r2SCAN+U gives Rb2AgFeF6 (space group Fm-3m) a net spin moment of 0.00 μ_B/atom.
DFT (PBEsol) predicts that tetragonal Ta4NbGa3 (space group I4/mmm) has an average volume per atom of 16.5 Å3/atom.
r2SCAN meta-GGA predicts that trigonal SrBPO5 (space group P3_121) has an energy above the convex hull of 0.0 meV per atom, a cohesive energy of the solid of 6.10 eV/atom and a mass per unit volume of 3.75 g/cm3. Measurements on it find a density of 3.699 g/cm³ (trigonal, X-ray density).
r2SCAN meta-GGA gives rhombohedral Cu2CoSn3S8 (space group R-3m) a plasma energy ħω_p of 1.01 eV, a square root of the mean-square Fermi velocity of 1.71 ×10⁵ m/s, a ρ_0λ product of 93.5 ×10⁻¹⁶ Ω m², a lowest free-carrier plasma energy of 0.88 eV, a maximum plasma frequency of 1.07 eV and a resistivity × MFP along the best axis of 81.4 ×10⁻¹⁶ Ω m².
r2SCAN+rVV10 with HSE06 band edges gives Pm-3m ZrRh3(100) on top of Fm-3m BaO(100), fit 2 (remark: this method failed a lab check: a barrier's change between two metals on one substrate) a φ_Bn of 0.935 eV and a φ_Bp of 2.29 eV.
linear response in r2SCAN gives tetragonal PmPt2B2C (space group I4/mmm) a dimensionless e-ph coupling constant of 1.03.
r2SCAN meta-GGA gives Sn3Ge3Si2 (space group R3m) a lowest q = 0 optical phonon frequency ν_opt (minus sign if imaginary) of 35.64 cm-1.
r2SCAN meta-GGA gives ScCo2Al (space group Pmma) an interband contribution to ε_2 at 3 eV of 15 and an interband contribution to ε_2 at 5 eV of 7.1.
r2SCAN meta-GGA gives tetragonal Ti4GeSb2 (space group I4/mcm) a formation energy from the elements of -0.61 eV/atom.
r2SCAN + SOC gives paraelectric LiNbO3 (space group R-3c) a valence-band spin splitting Δ_v of 0.00 meV, a spin-splitting parameter α of the valence band of 0.00 eV Å, a spin splitting of the conduction band of 0.00 meV and a conduction-band spin-splitting coefficient α of 0.00 eV Å.
r2SCAN meta-GGA gives orthorhombic Ta5Mo (space group Cmmm) (at p = 8 GPa) a lattice constant a of 4.594 Å, a lattice parameter b of 13.80 Å, a lattice parameter c of 3.226 Å, a mass per unit volume of 16.25 g/cm3, a mean NN distance of 2.773 Å and a minimum distance from Mo to its nearest neighbors of 2.737 Å.
r2SCAN meta-GGA gives rhombohedral ScHf3Zr4N8 (space group R-3m) a 3d orbital population per Sc atom (occupied states) of 1.6, a centre of gravity of the occupied Sc 3d states with respect to the Fermi energy of -4.30 eV, a 5d orbital population per Hf atom (occupied states) of 2.3, a centre of gravity of the occupied Hf 5d states with respect to the Fermi energy of -4.88 eV, a 4d orbital population per Zr atom (occupied states) of 2.5 and a centre of gravity of the occupied Zr 4d states with respect to the Fermi energy of -4.15 eV.
r2SCAN meta-GGA gives Zr4Zn2In5 (space group P2/m) a modulus of rigidity of 58.6 GPa, an E-modulus of 147 GPa, a Poisson's coefficient ν of 0.25, a mass per unit volume of 7.74 g/cm3, an inverse volume compressibility of 97.8 GPa and a Ranganathan–Ostoja-Starzewski anisotropy index of 0.20.
r2SCAN meta-GGA gives orthorhombic Fe6CoRh (space group Cmmm) a Fe 3d contribution to N(E_F) in states per eV per Fe atom of 0.26, a Co 3d contribution to N(E_F) in states per eV per Co atom of 0.17 and a Rh 4d contribution to N(E_F) in states per eV per Rh atom of 0.20.
r2SCAN+rVV10 with HSE06 band edges predicts that Te vacancy in Cu2CdGeTe2Se2 (space group C2) (in the growth that favours it most) (remark: further charges may be stable) has a formation energy at the VBM for charge state 0 of 1.74 eV.
PET-OMat-S+D3(BJ) (machine-learned potential) gives monoclinic C2H4O2SSe (space group Pc) (at p = 1.5 GPa) a lowest q = 0 optical phonon frequency ν_opt (minus sign if imaginary) of 72.02 cm-1.